Simulation summary

Task: estimate the full matrix elements in PBEsol, on HSE06's bands result for B1 barium oxide.
Answer: hole mobility μ_h (full matrix elements) 11 cm2/V·s